Computed values

crystal & symmetry & case & theory & remark & result \\
\hline
K5Li2EuF10 & Pnma, No. 62 & - & DFT-r2SCAN & - & rms displacement along one axis at 298 K (K) 0.124 Å; rms displacement along one axis at 298 K (Li) 0.112 Å; rms displacement along one axis at 298 K (Eu) 0.084 Å; rms displacement along one axis at 298 K (F) 0.124 Å \\
AuCl & I41/amd & - & r²SCAN + SOC & - & undoped conductivity over relaxation time (a, 900 K) 0.00049 ×10¹⁸ per Ω m s; undoped conductivity over relaxation time (c, 900 K) 0.00076 ×10¹⁸ per Ω m s \\
fergusonite lanthanum niobate & - & electrons & r²SCAN + SOC & - & Seebeck coefficient at 900 K (doping 1e+18 per cm³) -798 μV/K; Seebeck coefficient at 900 K (doping 1e+19 per cm³) -600 μV/K; Seebeck coefficient at 900 K (doping 1e+20 per cm³) -402 μV/K; Seebeck coefficient at 900 K (doping 1e+21 per cm³) -207 μV/K \\
Eu2MgVO6 & C2/m & - & DFT-HSE06 & - & calculated band gap 0.52 eV \\
Tl3Pu3HfS8 & R-3m, No. 166 & - & r²SCAN+rVV10 & - & distance to the next valence band of its spin 0.00 eV \\
YCu2Sb2O4S2 & I4/mmm, No. 139 & - & r²SCAN+rVV10 & - & electrons per atom (filled shells, Y 4d) 1.1; band centre from the Fermi level (filled shells, Y 4d) -5.08 eV; electrons per atom (filled shells, Cu 3d) 9.6; band centre from the Fermi level (filled shells, Cu 3d) -2.49 eV; electrons per atom (filled shells, Sb 5s) 1.6; band centre from the Fermi level (filled shells, Sb 5s) -7.60 eV \\
P4_2/mnm GeO2(100)/P6_3mc CdSe(10-10) junction & - & - & r²SCAN+rVV10 & - & work of separation 0.32 J/m²; shortest distance across 3.04 Å; interface dipole 0.50 eV \\
Se2S & C2 & - & r²SCAN+rVV10 & - & mean phonon frequency (Se) 130 cm-1; mean phonon frequency (S) 228 cm-1 \\
Na2CuSbS4 & I-42m & - & DFT-r2SCAN & doubtful & hole mass (harmonic mean over directions) 0.968 m_e \\
W2TiMoTe8 & P-6m2, No. 187 & +0.75% uniaxial deformation along [11-20] & rVV10 & - & calculated band gap 0.00 eV \\
Zr3Sn2Se8 & C2/m, No. 12 & point defect Al_Zr, at (0, 0, 0), Wyckoff 2a & r²SCAN+rVV10 with HSE06 band edges & - & transition level above valence band (0/-1) 0.00 eV; transition level below conduction band (0/-1) 0.90 eV \\
Hf2Zr2TiC4N & C2/m, No. 12 & - & DFT-r2SCAN & - & bulk modulus 247 GPa \\
Nb2Rh2InSb & I-42d, No. 122 & - & DFT-r2SCAN & - & energy above hull 0.0 meV/atom; cohesive energy 5.32 eV/atom; density 8.91 g/cm³; formation energy with spin-orbit coupling -0.536 eV/atom \\
CsNpI6 & R-3m, No. 166 & - & r²SCAN+rVV10 & - & sizes of spin moments (with spin-orbit coupling, Np) 2.84 μB; net spin moment (with spin-orbit coupling) 2.10 μB per formula unit \\
RbCd4P2Bi & R-3m, No. 166 & - & optB86b-vdW & - & density of states within about 0.2 eV of the Fermi level 0.136 states/eV per atom \\
cubic spinel zinc germanate & - & - & DFT-r2SCAN & - & distance to the next valence band 0.00 eV \\
C12H26Br2CaN6O8 & P-1, No. 2 & - & DFT-HSE06 & - & calculated band gap 5.53 eV \\
Sc2TeSe3 & P1, No. 1 & -3% (010) biaxial strain & PET-OMat-S (machine-learned potential) & - & lowest optical phonon at the zone centre (negative if imaginary) 39.22 cm⁻¹ \\
HfSe2 & Pnma & - & SevenNet-l3i5 (machine-learned potential) & - & lowest optical phonon at the zone centre (negative if imaginary) 10.98 cm⁻¹ \\
Sc2RuIrGa4 & Amm2 & - & DFT-r2SCAN & - & states at Fermi level with spin-orbit coupling 0.60 per eV per atom \\
Ca2Rh3Al & R-3m, No. 166 & - & DFT-r2SCAN & - & colour CIELAB (L*) 82; colour CIELAB (a*) -1; colour CIELAB (b*) 5; colour CIELAB (C*) 5 \\
SrCaAuP & Cm, No. 8 & - & DFT-r2SCAN & - & formation energy -1.00 eV per atom \\
Ca2AuZn4Ga3 & P-4m2, No. 115 & - & DFT-r2SCAN & - & elastic constant (C11) 103 GPa; elastic constant (C12) 34.6 GPa; elastic constant (C13) 61.5 GPa; elastic constant (C33) 107 GPa; elastic constant (C44) 27.3 GPa; elastic constant (C66) 27.0 GPa \\
MgScB4 & Pmmm & 1 + 1 superlattice & PET-MAD-S 1.6 (machine-learned potential) & - & volume 9.7 Å³ per atom \\